{"compound": "Zn2Mg2SrSi2", "space_group": "#166", "method": "r2SCAN meta-GGA", "energy above hull [meV/atom]": 118, "cohesive energy [eV/atom]": 2.71, "states at Fermi level [per eV per atom]": 0.24, "unenhanced Sommerfeld coefficient [mJ/(mol K²)]": 3.99, "density [g/cm³]": 3.84}
{"compound": "PdCu6Au5", "space_group": "Immm", "method": "r2SCAN meta-GGA", "energy above hull [meV/atom]": 0.0, "cohesive energy [eV/atom]": 3.80, "states at Fermi level [per eV per atom]": 0.24, "unenhanced Sommerfeld coefficient [mJ/(mol K²)]": 6.8, "density [g/cm³]": 14.26, "formation energy with spin-orbit coupling [eV/atom]": -0.101}
{"compound": "La2SeS", "space_group": "Pmmn", "method": "r2SCAN+rVV10", "energy above hull [meV/atom]": 9, "cohesive energy [eV/atom]": 5.92, "states at Fermi level [per eV per atom]": 0.59, "unenhanced Sommerfeld coefficient [mJ/(mol K²)]": 5.52, "density [g/cm³]": 6.05}
{"compound": "Sn2FeY", "space_group": "#2", "method": "r2SCAN meta-GGA", "energy above hull [meV/atom]": 227, "cohesive energy [eV/atom]": 4.08, "states at Fermi level [per eV per atom]": 0.27, "unenhanced Sommerfeld coefficient [mJ/(mol K²)]": 2.56, "density [g/cm³]": 6.78, "formation energy with spin-orbit coupling [eV/atom]": -0.252}
{"compound": "Ir6FeCr2", "space_group": "#69", "method": "r2SCAN meta-GGA", "energy above hull [meV/atom]": 81, "cohesive energy [eV/atom]": 6.20, "states at Fermi level [per eV per atom]": 0.73, "unenhanced Sommerfeld coefficient [mJ/(mol K²)]": 15.48, "density [g/cm³]": 17.78, "formation energy with spin-orbit coupling [eV/atom]": -0.160}
{"compound": "Al6PtSr", "space_group": "#123", "method": "r2SCAN meta-GGA", "energy above hull [meV/atom]": 0.0, "cohesive energy [eV/atom]": 4.17, "states at Fermi level [per eV per atom]": 0.27, "unenhanced Sommerfeld coefficient [mJ/(mol K²)]": 5.12, "density [g/cm³]": 4.62, "formation energy with spin-orbit coupling [eV/atom]": -0.538}
{"compound": "Sc3NiAl3Ge2", "space_group": "P-62m", "method": "r2SCAN meta-GGA", "energy above hull [meV/atom]": 0.0, "cohesive energy [eV/atom]": 4.71, "states at Fermi level [per eV per atom]": 0.44, "unenhanced Sommerfeld coefficient [mJ/(mol K²)]": 9.27, "density [g/cm³]": 4.60}
{"compound": "NiZrHfSi2", "space_group": "#12", "method": "r2SCAN meta-GGA", "energy above hull [meV/atom]": 6, "cohesive energy [eV/atom]": 6.14, "states at Fermi level [per eV per atom]": 0.60, "unenhanced Sommerfeld coefficient [mJ/(mol K²)]": 7.00, "density [g/cm³]": 8.12, "formation energy with spin-orbit coupling [eV/atom]": -0.933}
{"compound": "InZnMn4N2", "space_group": "#187", "method": "r2SCAN meta-GGA", "energy above hull [meV/atom]": 50, "cohesive energy [eV/atom]": 3.64, "states at Fermi level [per eV per atom]": 0.32, "unenhanced Sommerfeld coefficient [mJ/(mol K²)]": 6.00, "density [g/cm³]": 6.68}
{"compound": "Al3Au2Y", "space_group": "#191", "method": "r2SCAN meta-GGA", "energy above hull [meV/atom]": 66, "cohesive energy [eV/atom]": 4.27, "states at Fermi level [per eV per atom]": 0.25, "unenhanced Sommerfeld coefficient [mJ/(mol K²)]": 3.54, "density [g/cm³]": 8.40, "formation energy with spin-orbit coupling [eV/atom]": -0.673}
{"compound": "Cu8As", "space_group": "#139", "method": "r2SCAN meta-GGA", "energy above hull [meV/atom]": 28, "cohesive energy [eV/atom]": 3.75, "states at Fermi level [per eV per atom]": 0.32, "unenhanced Sommerfeld coefficient [mJ/(mol K²)]": 6.66, "density [g/cm³]": 8.98}
{"compound": "SrRuSi", "space_group": "P4/nmm", "method": "r2SCAN meta-GGA", "energy above hull [meV/atom]": 0.0, "cohesive energy [eV/atom]": 4.90, "states at Fermi level [per eV per atom]": 0.28, "unenhanced Sommerfeld coefficient [mJ/(mol K²)]": 1.98, "density [g/cm³]": 4.70}
{"compound": "TiWMn", "space_group": "Cmcm", "method": "r2SCAN meta-GGA", "energy above hull [meV/atom]": 64, "cohesive energy [eV/atom]": 5.33, "states at Fermi level [per eV per atom]": 0.39, "unenhanced Sommerfeld coefficient [mJ/(mol K²)]": 2.79, "density [g/cm³]": 11.31, "formation energy with spin-orbit coupling [eV/atom]": -0.033}
{"compound": "CoCrSrP2", "space_group": "#119", "method": "r2SCAN meta-GGA", "energy above hull [meV/atom]": 0.0, "cohesive energy [eV/atom]": 4.19, "states at Fermi level [per eV per atom]": 0.42, "unenhanced Sommerfeld coefficient [mJ/(mol K²)]": 4.95, "density [g/cm³]": 4.90}
{"compound": "SnHf6Sb", "space_group": "#200", "method": "r2SCAN meta-GGA", "energy above hull [meV/atom]": 97, "cohesive energy [eV/atom]": 5.76, "states at Fermi level [per eV per atom]": 1.17, "unenhanced Sommerfeld coefficient [mJ/(mol K²)]": 22.08, "density [g/cm³]": 12.67, "formation energy with spin-orbit coupling [eV/atom]": -0.266}
{"compound": "LaSrSi2", "space_group": "#63", "method": "r2SCAN meta-GGA", "energy above hull [meV/atom]": 0.0, "cohesive energy [eV/atom]": 4.45, "states at Fermi level [per eV per atom]": 0.28, "unenhanced Sommerfeld coefficient [mJ/(mol K²)]": 2.68, "density [g/cm³]": 4.29}
{"compound": "α-calcium digermanide (CaGe2)", "method": "r2SCAN meta-GGA", "energy above hull [meV/atom]": 0.0, "cohesive energy [eV/atom]": 3.84, "states at Fermi level [per eV per atom]": 0.09, "unenhanced Sommerfeld coefficient [mJ/(mol K²)]": 0.66, "density [g/cm³]": 4.38}
{"compound": "SnLa4As2S", "space_group": "#10", "method": "r2SCAN+rVV10", "energy above hull [meV/atom]": 69, "cohesive energy [eV/atom]": 5.42, "states at Fermi level [per eV per atom]": 0.17, "unenhanced Sommerfeld coefficient [mJ/(mol K²)]": 3.28, "density [g/cm³]": 5.94, "formation energy with spin-orbit coupling [eV/atom]": -1.729}
{"compound": "VPtS2", "space_group": "#166", "method": "r2SCAN meta-GGA", "energy above hull [meV/atom]": 195, "cohesive energy [eV/atom]": 4.82, "states at Fermi level [per eV per atom]": 0.33, "unenhanced Sommerfeld coefficient [mJ/(mol K²)]": 3.12, "density [g/cm³]": 8.21, "formation energy with spin-orbit coupling [eV/atom]": -0.744}
{"compound": "Sn2SrSb", "space_group": "#123", "method": "r2SCAN+rVV10", "energy above hull [meV/atom]": 134, "cohesive energy [eV/atom]": 3.37, "states at Fermi level [per eV per atom]": 0.54, "unenhanced Sommerfeld coefficient [mJ/(mol K²)]": 5.12, "density [g/cm³]": 6.55, "formation energy with spin-orbit coupling [eV/atom]": -0.456}
{"compound": "LaSbOTe2", "space_group": "#129", "method": "r2SCAN+rVV10", "energy above hull [meV/atom]": 43, "cohesive energy [eV/atom]": 4.67, "states at Fermi level [per eV per atom]": 0.017, "unenhanced Sommerfeld coefficient [mJ/(mol K²)]": 0.20, "density [g/cm³]": 6.33, "formation energy with spin-orbit coupling [eV/atom]": -1.688}
{"compound": "Ag7MgBa2", "space_group": "#115", "method": "r2SCAN meta-GGA", "energy above hull [meV/atom]": 61, "cohesive energy [eV/atom]": 2.75, "states at Fermi level [per eV per atom]": 0.42, "unenhanced Sommerfeld coefficient [mJ/(mol K²)]": 9.8, "density [g/cm³]": 6.94}
{"compound": "Sr3AgPtO6", "space_group": "R-3c", "method": "r2SCAN meta-GGA", "energy above hull [meV/atom]": 0.0, "cohesive energy [eV/atom]": 4.80, "states at Fermi level [per eV per atom]": 0.34, "unenhanced Sommerfeld coefficient [mJ/(mol K²)]": 8.9, "density [g/cm³]": 7.01, "formation energy with spin-orbit coupling [eV/atom]": -1.996}
{"compound": "Co6Y12Te", "space_group": "#204", "method": "r2SCAN meta-GGA", "energy above hull [meV/atom]": 31, "cohesive energy [eV/atom]": 4.43, "states at Fermi level [per eV per atom]": 0.57, "unenhanced Sommerfeld coefficient [mJ/(mol K²)]": 25.7, "density [g/cm³]": 5.54, "formation energy with spin-orbit coupling [eV/atom]": -0.214}